First-principles data

Cs2SrMnI2Br4 in I4/mmm
functional: vdW-DF-cx
cell volume per atom: 37.2 A^3/atom

N8 Si5 Sr2 in Pmn21, orthorhombic
functional: r²SCAN+rVV10
cell volume per atom: 12.1 A^3/atom

Si2 Sr3 Zn2 in C2/m, monoclinic
functional: r2SCAN meta-GGA
zinc 3d occupation number per atom: 10
occupied Zn 3d band centre relative to EF: -7.50 eV
silicon 3p occupation number per atom: 3.9
occupied Si 3p band centre relative to EF: -1.95 eV

Br1 Cl3 W1 in C2/m, monoclinic, P = 1.5 GPa
functional: HSE06+D3
calculated band gap: 1.08 eV

C2 Si1 Zr1 in P3m1, trigonal, +1.2% equibiaxial strain in (0001)
functional: PET-OMAD-S (machine-learned potential)
strain energy per atom: 2.649 meV per atom
mean biaxial stress (tension positive): 2.590 GPa

Ti in P6/mmm, +1% uniaxial strain along [0001], other dimensions held
functional: HSE12s
remark: doubtful: the average over energy may be far from the value at the Fermi level itself, and can even change the other way
N(E) within ~0.2 eV of EF: 0.503 states/eV per atom

Ca1 Cl12 Mg5 in C2/m, monoclinic
functional: r²SCAN+rVV10
calculated band gap: 6.20 eV

Al1 Fe3 Hf1 Nb1 in R3m, rhombohedral, double counting: fixed, bands: r2scan, kelvin: 600
functional: r²SCAN+DMFT at 600 K with a fixed double counting, paramagnetic
PM-state E_gap (DMFT): 0.0 eV
largest long-lived local moment of the paramagnet along a single axis from dynamical mean-field theory: 0.86 Bohr magnetons
maximum DMFT instantaneous local moment √⟨m_z²⟩: 1.92 Bohr magnetons

Cu2 Ir1 Zn2 in C2/c, monoclinic
functional: r2SCAN meta-GGA
abs(CQ) for Zn: 14.3 MHz
highest pure quadrupole resonance frequency of zinc: 3.82 MHz

Li3 Pu1 Se8 Y3 in R-3m, rhombohedral
functional: r²SCAN+rVV10
Pu-projected spin moment magnitude from a calculation with spin-orbit coupling: 3.87 Bohr magnetons

UO3 in I41/amd
functional: r2SCAN meta-GGA
theoretical density: 7.90 g/cc
energy relative to the most stable decomposition products: 30 meV per atom
cohesive energy (E_coh): 6.70 eV atom⁻¹
observed: UO3 (monoclinic): density 8.25 g/cm³

Cs3KMg2F9 in P-3m1
functional: r2SCAN meta-GGA
calculated band gap of the insulating spin channel: 8.28 eV

Cu1 Hf4 Ir1 in Cmmm, orthorhombic
functional: r2SCAN meta-GGA
electronic DOS at the Fermi energy: 0.44 per eV per atom

Ba1 La2 O6 Sn1 in R3, rhombohedral
functional: r2SCAN meta-GGA
remark: without LO-TO splitting
highest optical phonon frequency at Γ: 568 cm-1

La6ScTe8 in R-3
functional: r²SCAN+rVV10
Sc-projected spin moment magnitude from a calculation with spin-orbit coupling: 0.46 Bohr magnetons

Mg3PdAl3Ge2 in P-62m
functional: GGA-PBEsol
remark: without LO-TO splitting
highest optical phonon frequency at Γ: 324 cm-1

Eu1 Ga2 Ir1 in Cmcm, orthorhombic
functional: r2SCAN meta-GGA
enthalpy of formation: -0.68 eV atom⁻¹

In1 Mg1 Tb1 in P-62m, hexagonal
functional: r2SCAN meta-GGA
theoretical density: 6.49 g/cc
energy relative to the most stable decomposition products: -94 meV per atom
D(EF): 0.13 per eV per atom

Ca2 Ge3 Zn6 in P-62m, hexagonal
functional: r2SCAN meta-GGA
root mean square electron velocity on the Fermi surface: 0.60 ×10⁶ m/s
Allen–Dynes logarithmically averaged phonon energy: 12 meV
root-mean-square phonon energy ħω_2 weighted by electron–phonon coupling: 15 meV
λ⟨(ħω)²⟩: 97 meV²
energy below which phonons contribute 50% of the EPC constant λ: 10 meV
ħω_max: 31 meV

LiGa(111) [Fd-3m]/WSe2(0001) [P63/mmc] interface
functional: r²SCAN+rVV10
remark: this method failed a lab check: work of separation
ideal work of separation (W_sep): 0.46 J/m2

K2 Sn1 Te3 in Cmce, orthorhombic
functional: r²SCAN+rVV10
enthalpy of formation: -0.84 eV atom⁻¹

Al3 Ir1 Sn2 Y3 in P-62m, hexagonal
functional: r2SCAN meta-GGA
C11: 143 GPa
C12: 47.6 GPa
C13: 58.1 GPa
C33: 188 GPa
C44: 85.5 GPa

Al1 Cu5 Pt6 in Cmmm, orthorhombic
functional: r2SCAN meta-GGA
C44: 104 GPa
C55: 101 GPa
C66: 100 GPa

Na1 O8 Pu1 Se1 W1 in I-4, tetragonal
functional: r²SCAN+U
VBM offset between the two spin channels: 2.59 eV
opposite-spin conduction band edge above the CBM: 0.68 eV